[r2SCAN] YScAs2 in P4/mmm: EFG Vzz (Y) = 0.33 ×10²¹ V/m², Y-site field-gradient asymmetry parameter = 0.00, EFG Vzz (Sc) = -0.21 ×10²¹ V/m², Sc-site field-gradient asymmetry parameter = 0.00, magnitude of CQ(Sc) = 1.12 MHz, highest Sc NQR frequency = 0.239 MHz
[r2SCAN] orthorhombic YIn5 in Cmmm, No. 65: EFG Vzz (Y) = 0.19 ×10²¹ V/m², Y-site field-gradient asymmetry parameter = 0.57
[r2SCAN+rVV10] monoclinic BaLa5Te6 in C2/m, No. 12: EFG Vzz (Ba) = -0.70 ×10²¹ V/m², Ba-site field-gradient asymmetry parameter = 0.41, magnitude of CQ(Ba) = 4.00 MHz, highest Ba NQR frequency = 2.05 MHz
[r2SCAN+rVV10] monoclinic K2TlCaCl6 in P21/c, No. 14: EFG Vzz (K) = -0.91 ×10²¹ V/m², K-site field-gradient asymmetry parameter = 0.58, magnitude of CQ(K) = 1.32 MHz, highest K NQR frequency = 0.697 MHz, EFG Vzz (Tl) = 2.59 ×10²¹ V/m², Tl-site field-gradient asymmetry parameter = 0.66
[r2SCAN] monoclinic Bi(SO3)F in P21/m, No. 11: EFG Vzz (Bi) = -21.2 ×10²¹ V/m², Bi-site field-gradient asymmetry parameter = 0.12, magnitude of CQ(Bi) = 216 MHz, highest Bi NQR frequency = 36.0 MHz, EFG Vzz (S) = -21.5 ×10²¹ V/m², S-site field-gradient asymmetry parameter = 0.09
[r2SCAN+rVV10] C12H12N2O7 in P21212: EFG Vzz (N) = -2.91 ×10²¹ V/m², N-site field-gradient asymmetry parameter = 0.97, magnitude of CQ(N) = 1.44 MHz, highest N NQR frequency = 1.43 MHz
[r2SCAN+rVV10] cubic rubidium hexachlorostannate(IV) in Fm-3m, No. 225: EFG Vzz (Rb) = 0.00 ×10²¹ V/m², EFG Vzz (Sn) = 0.00 ×10²¹ V/m², EFG Vzz (Cl) = 15.8 ×10²¹ V/m², Cl-site field-gradient asymmetry parameter = 0.00, magnitude of CQ(Cl) = 31.2 MHz, highest Cl NQR frequency = 15.6 MHz
[r2SCAN] Ba2AgAl4Ge3 in P-4m2: EFG Vzz (Ba) = -3.28 ×10²¹ V/m², Ba-site field-gradient asymmetry parameter = 0.71, magnitude of CQ(Ba) = 18.7 MHz, highest Ba NQR frequency = 10.1 MHz, EFG Vzz (Ag) = -9.85 ×10²¹ V/m², Ag-site field-gradient asymmetry parameter = 0.00
[r2SCAN+rVV10] trigonal HfTeSe in P3m1, No. 156: EFG Vzz (Hf) = -5.97 ×10²¹ V/m², Hf-site field-gradient asymmetry parameter = 0.00, magnitude of CQ(Hf) = 487 MHz, highest Hf NQR frequency = 104 MHz, EFG Vzz (Te) = -5.50 ×10²¹ V/m², Te-site field-gradient asymmetry parameter = 0.00
[r2SCAN+rVV10] Tl2PbZnBr6 in P1: EFG Vzz (Pb) = 23.7 ×10²¹ V/m², Pb-site field-gradient asymmetry parameter = 0.20, EFG Vzz (Zn) = 0.98 ×10²¹ V/m², Zn-site field-gradient asymmetry parameter = 0.51, magnitude of CQ(Zn) = 2.90 MHz, highest Zn NQR frequency = 0.832 MHz
[r2SCAN] Nb2Ni2Sn in Cmmm: EFG Vzz (Nb) = -5.42 ×10²¹ V/m², Nb-site field-gradient asymmetry parameter = 0.04, magnitude of CQ(Nb) = 42.0 MHz, highest Nb NQR frequency = 6.99 MHz, EFG Vzz (Ni) = -3.38 ×10²¹ V/m², Ni-site field-gradient asymmetry parameter = 0.86
[r2SCAN+U] tetragonal Ba2Cu3O4F2 in I4/mmm, No. 139: EFG Vzz (Ba) = 4.64 ×10²¹ V/m², Ba-site field-gradient asymmetry parameter = 0.00, magnitude of CQ(Ba) = 26.5 MHz, highest Ba NQR frequency = 13.2 MHz, EFG Vzz (O) = 6.71 ×10²¹ V/m², O-site field-gradient asymmetry parameter = 0.86
[r2SCAN] Co2Zn3Ga7 in C2/c: EFG Vzz (Co) = 0.79 ×10²¹ V/m², Co-site field-gradient asymmetry parameter = 0.27, magnitude of CQ(Co) = 8.02 MHz, highest Co NQR frequency = 1.70 MHz
[r2SCAN+U] orthorhombic NaCd2CrF8 in Cmmm, No. 65: EFG Vzz (Na) = -2.01 ×10²¹ V/m², Na-site field-gradient asymmetry parameter = 0.73, magnitude of CQ(Na) = 5.06 MHz, highest Na NQR frequency = 2.74 MHz, EFG Vzz (Cd) = -3.64 ×10²¹ V/m², Cd-site field-gradient asymmetry parameter = 0.55
[r2SCAN] hexagonal ordered Hf0.5Zr0.5Ni3 in P63/mmc, No. 194: EFG Vzz (Hf) = -4.55 ×10²¹ V/m², Hf-site field-gradient asymmetry parameter = 0.00, magnitude of CQ(Hf) = 371 MHz, highest Hf NQR frequency = 79.4 MHz, EFG Vzz (Zr) = 0.04 ×10²¹ V/m²
[r2SCAN+rVV10] monoclinic C14H13NOS in P21, No. 4: EFG Vzz (O) = -16.6 ×10²¹ V/m², O-site field-gradient asymmetry parameter = 0.89, magnitude of CQ(O) = 10.3 MHz, highest O NQR frequency = 2.76 MHz, EFG Vzz (N) = -7.96 ×10²¹ V/m², N-site field-gradient asymmetry parameter = 0.02
[r2SCAN] orthorhombic K2Hf2O5 in Pnna, No. 52: EFG Vzz (K) = -4.60 ×10²¹ V/m², K-site field-gradient asymmetry parameter = 0.03, magnitude of CQ(K) = 6.70 MHz, highest K NQR frequency = 3.35 MHz, EFG Vzz (Hf) = -10.7 ×10²¹ V/m², Hf-site field-gradient asymmetry parameter = 0.34
[r2SCAN] triclinic BiHP4O12 in P-1, No. 2: EFG Vzz (Bi) = -10.4 ×10²¹ V/m², Bi-site field-gradient asymmetry parameter = 0.96, magnitude of CQ(Bi) = 106 MHz, highest Bi NQR frequency = 16.3 MHz, EFG Vzz (H) = 3.12 ×10²¹ V/m², H-site field-gradient asymmetry parameter = 0.11
[r2SCAN+rVV10] monoclinic Rb2Li2NpSe4 in C2/m, No. 12: EFG Vzz (Rb) = -2.08 ×10²¹ V/m², Rb-site field-gradient asymmetry parameter = 0.00, magnitude of CQ(Rb) = 6.71 MHz, highest Rb NQR frequency = 3.35 MHz, EFG Vzz (Li) = -0.038 ×10²¹ V/m², Li-site field-gradient asymmetry parameter = 0.41
[r2SCAN] tetragonal Hf2NbAu in P4/mmm, No. 123: EFG Vzz (Hf) = 8.09 ×10²¹ V/m², Hf-site field-gradient asymmetry parameter = 0.00, magnitude of CQ(Hf) = 659 MHz, highest Hf NQR frequency = 141 MHz, EFG Vzz (Nb) = 11.0 ×10²¹ V/m², Nb-site field-gradient asymmetry parameter = 0.00
[r2SCAN] Ni3Pt4Zn in I4/mmm: EFG Vzz (Zn) = -1.61 ×10²¹ V/m², Zn-site field-gradient asymmetry parameter = 0.00, magnitude of CQ(Zn) = 4.75 MHz, highest Zn NQR frequency = 1.43 MHz
[r2SCAN] orthorhombic Ba4SrPd2 in Ima2, No. 46: EFG Vzz (Sr) = 3.94 ×10²¹ V/m², Sr-site field-gradient asymmetry parameter = 0.10, magnitude of CQ(Sr) = 29.0 MHz, highest Sr NQR frequency = 4.83 MHz
[r2SCAN+U] Pb2CeCrO6 in P21/c: EFG Vzz (Pb) = -13.5 ×10²¹ V/m², Pb-site field-gradient asymmetry parameter = 0.29, EFG Vzz (Cr) = -6.08 ×10²¹ V/m², Cr-site field-gradient asymmetry parameter = 0.40, magnitude of CQ(Cr) = 22.0 MHz, highest Cr NQR frequency = 11.3 MHz
[r2SCAN+rVV10] orthorhombic Rb2LiTiSb2 in Ibam, No. 72: EFG Vzz (Rb) = -0.65 ×10²¹ V/m², Rb-site field-gradient asymmetry parameter = 0.86, magnitude of CQ(Rb) = 2.11 MHz, highest Rb NQR frequency = 1.18 MHz, EFG Vzz (Li) = 0.087 ×10²¹ V/m², Li-site field-gradient asymmetry parameter = 0.95